DFT-r2SCAN gives Ta2Ti3Ir (space group R-3m) a volume of the unit cell (hexagonal axes, 18 atoms) of 299.4 Å³.
DFT-r2SCAN gives Zn2STe (space group P3m1) a volume of the conventional unit cell of 287.2 Å³ and a number of formula units Z of 3.
DFT-PBEsol gives WVC2 (space group P-6m2) a cell volume of 38.80 Å³ and a number of formula units Z of 1.
r2SCAN+rVV10 gives CsRbAgSb (space group P21/m) a cell volume V of 309.9 Å³ and a number of formula units Z of 2.
DFT-r2SCAN predicts that HfZr2GeO8 (space group I-42m) has a volume of the conventional unit cell (Z = 2) of 262.3 Å³ and a volume per atom of 10.93 Å³.
rev-vdW-DF2 gives SnNbSe4 (space group C2/m) a unit cell volume (Z = 2) of 303.6 Å³.
rSCAN gives AuPdSb (space group F-43m) a unit cell volume of 258.2 Å³ and a number of formula units Z of 4.
DFT-r2SCAN predicts that Mo3Al (space group Immm) has a unit cell volume of 123.2 Å³ and a number of atoms in the cell of 8.